Calculated properties

Pt5Mo (space group Cmmm, #65) by DFT-r2SCAN => Im ε_inter at ħω = 0.5 eV 118, Im ε_inter at ħω = 0.75 eV 75, Im ε_inter at ħω = 1 eV 57, Im ε_inter at ħω = 1.25 eV 57, Im ε_inter at ħω = 1.5 eV 56, Im ε_inter at ħω = 2 eV 41
ordered Hg0.5Zn0.5S (space group Pna2_1, #33) by Stillinger-Weber (force field) => minimum optical phonon frequency ω_min at the Γ point (imaginary modes negative) 56.84 cm⁻¹
filled skutterudite Pt4CeGe12 by DFT-r2SCAN => Ce 5d contribution to N(E_F) in states per eV per Ce atom 0.42, Ce 4f contribution to N(E_F) in states per eV per Ce atom 1.27, Pt 5d contribution to N(E_F) in states per eV per Pt atom 0.15, Ge 4s contribution to N(E_F) in states per eV per Ge atom 0.039, Ge 4p contribution to N(E_F) in states per eV per Ge atom 0.58
MnZn2AgS4 (space group I-42m, #121) by DFT-HSE06 => highest spin moment of any atom 4.063 μ_B
Y6Si2C (space group P2_1/c, #14) by DFT-r2SCAN => bulk modulus K 63 GPa
MnTiO4 (space group P2_1/c, #14), neutral Mn vacancy (V_{Mn}), 36 atoms/cell by DFT-r2SCAN => average outward relaxation of the first-neighbor shell around the defect 0.117 Å, maximum host-atom displacement 0.217 Å
IrNi2AgO6 (space group R3) by DFT-r2SCAN (remark: doubtful) => lattice parameter a 5.136 Å, lattice parameter c 13.94 Å
Pd3NiZr4Sb4 (space group Fmm2, #42) by SOGGA11 (remark: doubtful: it includes the strain energy of another functional's geometry) => formation energy per atom -0.5 eV atom⁻¹
MgSrGe (space group P4/nmm, #129) by DFT-r2SCAN => formation energy per atom -0.6 eV atom⁻¹
Mo2LiSbO8 (space group C2/c, #15) by DFT-HSE06 => calculated bandgap 2.8 eV
Fe20V3Ta5Lu2 (space group I-4m2, #119), u: 6.6, double counting: fixed, bands: pbesol, kelvin: 600 by PBEsol+DMFT at 600 K with U = 6.6 eV and a fixed double counting => DMFT magnetic-ion character of the band-edge states (lesser of the two edge values, 0 if there is no gap or a broad band defines it) 0.00 %
Ni3Mn2La (110) surface (space group Cmmm, #65) by RPBE => RPBE-calculated nitrogen adsorption energy ΔE_N* -1.36 eV
In3La2Ba (space group P4/mmm, #123) by DFT-r2SCAN => optical reflectivity R at 450 nm 57 %, optical reflectivity R at 550 nm 63 %, optical reflectivity R at 633 nm 60 %, optical reflectivity R at 650 nm 59 %
ErMgPd (space group P-62m) by DFT-r2SCAN => L* 83, redness (a*) -4, b* (CIELAB color) 10, metric chroma C*_ab 11
LaSn2 (space group Cmmm), (151) surface by r2SCAN+rVV10 => work function Φ 3.4 eV
TlOF (space group Pnma, #62) by DFT-r2SCAN => conduction-band density-of-states effective mass 0.32 mₑ, 300 K effective density of conduction-band states N_C 4.5e+18 per cm³, energy of the next conduction band above the lowest one 3.46 eV, hole effective mass m_h* 2.2 mₑ, hole DOS mass m_dh 6.4 mₑ, valence-band effective DOS at 300 K 4.1e+20 per cm³